- RuCoTe4 in #14: r2SCAN relative change in magnetic moment per unit volumetric strain, (dM/M)/(dV/V) 2.67, modulus of hydrostatic compression 84.6 GPa
- Nb2CaO6 in #147: HSE06 calculated minimum direct band gap 5.39 eV, calculated band-gap energy (incl. SOC) 5.39 eV
- Pd8Si2Se in #12: r2SCAN ρλ along the worst axis 24.6 ×10⁻¹⁶ Ω m²
- Hf2N2Se in #71, constrained to the Hf2N2S lattice: LDA calculated E_g (direct) 1.778 eV
- LaBa2SbO6 in #148: HSE06 formation enthalpy -2.67 eV per atom
- Ba3Fe2AlO9 in P-3m1: r2SCAN+U perceptual lightness L* 50, redness (a*) 5, b* value -8, C* 10
- AlInSrTe4 in #125: HSE06 + SOC carrier concentration n = p in the undoped material at 900 K 2.2e+16 cm^-3
- double perovskite MoNiBa2O6(100) surface in #225, O-terminated, with 2 Ba beneath, from the bulk band edges: r2SCAN+U surface electron affinity 1.41 eV
- α-Sr3P2O8: r2SCAN thermal pressure coefficient along the a axis at 300 K 4.4 MPa/K, temperature derivative of thermal pressure in the b direction at 300 K 4.4 MPa/K, thermal pressure coefficient along the c axis at 300 K 4.1 MPa/K
- KPF6 in #148, mobile holes (h⁺): HSE06 + SOC (remark: The holes are so heavy that they may hop rather than move in bands, which the calculation assumes) (PF/τ)_max (300 K) 8.0 ×10¹⁰ W/(m K² s), (PF/τ)_max (600 K) 10 ×10¹⁰ W/(m K² s), (PF/τ)_max (900 K) 9.5 ×10¹⁰ W/(m K² s)
- CaN2 in #15: r2SCAN electron occupation of the 2p subshell per nitrogen atom 3.8, occupied N 2p band centre relative to E_F -5.95 eV
- Ir(111) on ZnAl2S4(110): r2SCAN+rVV10 (remark: this method failed a lab check: work of separation) work of separation 1.60 J m-2
- hexagonal La2O3 in #164, uniaxial strain ε = -3% along [11-20]: r2SCAN ε_s 25.4; vs observed: unstrained La2O3 (P-3m1): static permittivity 30 (approximate)
- Ba3NpTi2O9 in P-3m1: r2SCAN modulus of the Np atomic spin moment with SO coupling 2.36 μB
- CuCsBr3(001) surface in #20, CsBr-terminated, with Br beneath, from the bulk band edges: HSE06 surface ionization energy 6.41 eV
- AlMn6Si in #123: r2SCAN (remark: metallic, and in good metals electrons carry most of the heat) B/G ratio 1.44, v_l 6.20 km/s, shear sound velocity 3.72 km/s, v_m 4.12 km/s, θ_D 526 K, minimal lattice thermal conductivity (k_min) 1.4 W/(m K)
- vasilite (Pd16S7): r2SCAN vibrational Helmholtz free energy at 50 K 32 meV per atom, vibrational Helmholtz free energy at 100 K 28 meV per atom, vibrational Helmholtz free energy at 200 K 8 meV per atom, vibrational Helmholtz free energy at 298 K -23 meV per atom, vibrational Helmholtz free energy at 600 K -159 meV per atom, vibrational Helmholtz free energy at 1000 K -398 meV per atom
- Zn2CdK2S4 in #12: r2SCAN distance between the nearest zinc and sulfur atoms 2.29 Å, distance between the nearest cadmium and sulfur atoms 2.65 Å, distance between the nearest potassium and sulfur atoms 3.29 Å
- Sn6Ru4Sr in #121: r2SCAN reflectance trough wavelength 700 nm, reflectance at the local minimum of the reflection spectrum 40 %
- CuBS2 in #4, mobile holes (h⁺): r2SCAN + SOC (remark: The undoped crystal's own electrons and holes change the coefficient by 10 μV/K or more up to 10¹⁸ per cm³ at 900 K, and the second set's often at heavier doping and lower temperature too. Those values hang on the gap, and on giving electrons and holes the same relaxation time. r2SCAN usually makes a gap too narrow. HSE06 gives these bands a gap of 1.96 eV) S (900 K, doping 1e+18 cm⁻³) 458 μV/K, S (900 K, doping 1e+19 cm⁻³) 615 μV/K, S (900 K, doping 1e+20 cm⁻³) 423 μV/K, S (900 K, doping 1e+21 cm⁻³) 231 μV/K
- CoSb3 skutterudite, P = 1.5 GPa: r2SCAN lowest Γ-point phonon frequency excluding acoustic modes (imaginary reported as negative) 82.70 cm^-1, κ_l,avg (300 K) 13.56 W/(m K), mean phonon thermal conductivity κ_ph at 300 K, excluding phonon-isotope scattering 13.73 W/(m K); vs observed: CoSb3 (skutterudite, Im-3) at ambient pressure: thermal conductivity 5 W/(m K) (300 K)
- Ni5O6 in #12: r2SCAN+U electron occupation of the 3d subshell per nickel atom 8.2, centre of gravity of the occupied Ni 3d states with respect to the top of the valence band -3.30 eV, electron occupation of the 2p subshell per oxygen atom 5.1, centre of gravity of the occupied O 2p states with respect to the top of the valence band -3.67 eV
- Hf6Pd7Ga16 in Fm-3m: r2SCAN density of states at the Fermi level with spin-orbit coupling 0.16 per eV per atom
- Rb3VO(CO3)(O2)2 in Cm, (010) surface, ending in Rb over O, from the bulk band edges: r2SCAN surface ionization energy 4.08 eV